Calculated properties

Within DD-RSH-CAM, MgS (magnesium monosulfide) [R3m] (keeping the MgSe lattice) is found to have a calculated band gap of 4.61 eV. Mg₅Rh₆Ge [Immm] was studied in DFT (r2SCAN), where its width of hyperbolic range equals 0.00 eV and its mean interband ε2 from 800 to 2500 nm equals 24.